Computed values

SevenNet-0 (machine-learned potential) gives Ti5Ga in Cmmm (remark: doubtful: it relaxed to a cell whose proportions differ from the given one's by over 8%) a unit cell volume (12 atoms) of 200.4 Å³.